Calculated properties

1. Ga₂Gd (space group P6/mmm, #191): r²SCAN unscreened Drude plasma frequency ħω_p 4.08 eV, lowest plasmon energy ħω_pl 14.04 eV, plasmonic figure of merit −ε′/ε″ at 633 nm 0.00, solar energy absorption of an opaque layer 50 %, visible light transmission (VLT) through a 10 nm film 33 %, mean imaginary part of the interband dielectric function from 800 to 2500 nm 16
2. BiCu2Se3 (space group C2/m): r2SCAN+rVV10 unscreened Drude plasma frequency ħω_p 2.24 eV, lowest of the three principal unscreened plasma energies 1.58 eV, lowest plasmon energy ħω_pl 1.33 eV, transparency window width above the plasmon energy 0.00 eV, solar energy absorption of an opaque layer 63 %, visible light transmission (VLT) through a 10 nm film 35 %
3. Hf4BSe5 (space group C2/m): r²SCAN unscreened Drude plasma frequency ħω_p 2.70 eV, lowest of the three principal unscreened plasma energies 1.94 eV, lowest plasmon energy ħω_pl 0.90 eV, transparency window width above the plasmon energy 0.00 eV, solar energy absorption of an opaque layer 63 %, visible light transmission (VLT) through a 10 nm film 39 %
4. NiPdSi₂Y (space group I4̄m2, #119): r²SCAN unscreened Drude plasma frequency ħω_p 5.22 eV, lowest of the three principal unscreened plasma energies 4.51 eV, lowest plasmon energy ħω_pl 16.43 eV, plasmonic figure of merit −ε′/ε″ at 633 nm 0.30, solar energy absorption of an opaque layer 41 %, visible light transmission (VLT) through a 10 nm film 42 %
5. BaSrPd2Al4 (space group Amm2): r²SCAN unscreened Drude plasma frequency ħω_p 3.91 eV, lowest of the three principal unscreened plasma energies 3.16 eV, lowest plasmon energy ħω_pl 11.60 eV, plasmonic figure of merit −ε′/ε″ at 633 nm 0.48, solar energy absorption of an opaque layer 42 %, visible light transmission (VLT) through a 10 nm film 45 %
6. barium monosilicide (space group Cmcm, #63): r²SCAN unscreened Drude plasma frequency ħω_p 1.83 eV, lowest of the three principal unscreened plasma energies 1.43 eV, lowest plasmon energy ħω_pl 10.86 eV, solar energy absorption of an opaque layer 62 %, visible light transmission (VLT) through a 10 nm film 32 %, spectral width of the hyperbolic regime 0.00 eV
7. Fe₅TaV₄ (space group P4/mmm, #123): r²SCAN unscreened Drude plasma frequency ħω_p 4.35 eV, lowest of the three principal unscreened plasma energies 3.37 eV, lowest plasmon energy ħω_pl 16.51 eV, solar energy absorption of an opaque layer 41 %, visible light transmission (VLT) through a 10 nm film 25 %, spectral width of the hyperbolic regime 0.00 eV
8. Ga₂MgTi₂ (space group P4/mbm, #127): r²SCAN unscreened Drude plasma frequency ħω_p 1.64 eV, lowest of the three principal unscreened plasma energies 1.56 eV, lowest plasmon energy ħω_pl 14.90 eV, plasmonic figure of merit −ε′/ε″ at 633 nm 0.02, solar energy absorption of an opaque layer 45 %, visible light transmission (VLT) through a 10 nm film 25 %
9. Sc3PdGa3 (space group C2/m): r²SCAN unscreened Drude plasma frequency ħω_p 2.82 eV, lowest of the three principal unscreened plasma energies 1.82 eV, lowest plasmon energy ħω_pl 14.03 eV, plasmonic figure of merit −ε′/ε″ at 633 nm 0.19, solar energy absorption of an opaque layer 44 %, visible light transmission (VLT) through a 10 nm film 34 %
10. TiV2 (space group P63/mmc): r²SCAN unscreened Drude plasma frequency ħω_p 2.62 eV, lowest of the three principal unscreened plasma energies 2.19 eV, lowest plasmon energy ħω_pl 10.28 eV, plasmonic figure of merit −ε′/ε″ at 633 nm 0.11, solar energy absorption of an opaque layer 37 %, visible light transmission (VLT) through a 10 nm film 14 %
11. AgAu₁₅Mg₄ (space group P4/mmm, #123): r²SCAN unscreened Drude plasma frequency ħω_p 7.64 eV, lowest of the three principal unscreened plasma energies 7.33 eV, plasmonic figure of merit −ε′/ε″ at 633 nm 2.1, solar energy absorption of an opaque layer 20 %, visible light transmission (VLT) through a 10 nm film 46 %, spectral width of the hyperbolic regime 0.00 eV
12. Ga₄La₂PdPt₃ (space group P4̄m2, #115): r²SCAN unscreened Drude plasma frequency ħω_p 4.19 eV, lowest of the three principal unscreened plasma energies 2.53 eV, lowest plasmon energy ħω_pl 13.39 eV, plasmonic figure of merit −ε′/ε″ at 633 nm 0.51, solar energy absorption of an opaque layer 37 %, visible light transmission (VLT) through a 10 nm film 35 %
13. Ca2Rh4Sn3 (space group Cmce): r²SCAN unscreened Drude plasma frequency ħω_p 2.63 eV, lowest of the three principal unscreened plasma energies 2.55 eV, lowest plasmon energy ħω_pl 12.81 eV, plasmonic figure of merit −ε′/ε″ at 633 nm 0.36, solar energy absorption of an opaque layer 40 %, visible light transmission (VLT) through a 10 nm film 30 %
14. CuHf₄In (space group P4/mmm, #123): r²SCAN unscreened Drude plasma frequency ħω_p 3.42 eV, lowest of the three principal unscreened plasma energies 2.64 eV, lowest plasmon energy ħω_pl 15.66 eV, solar energy absorption of an opaque layer 45 %, visible light transmission (VLT) through a 10 nm film 19 %, spectral width of the hyperbolic regime 0.00 eV
15. SrMnNiP2 (space group I-4m2): r²SCAN unscreened Drude plasma frequency ħω_p 3.43 eV, lowest of the three principal unscreened plasma energies 2.86 eV, lowest plasmon energy ħω_pl 16.00 eV, solar energy absorption of an opaque layer 57 %, visible light transmission (VLT) through a 10 nm film 40 %, spectral width of the hyperbolic regime 0.00 eV
16. ScZr5Rh6 (space group Cmmm): r²SCAN unscreened Drude plasma frequency ħω_p 5.73 eV, lowest of the three principal unscreened plasma energies 5.42 eV, lowest plasmon energy ħω_pl 11.37 eV, plasmonic figure of merit −ε′/ε″ at 633 nm 0.21, solar energy absorption of an opaque layer 40 %, visible light transmission (VLT) through a 10 nm film 43 %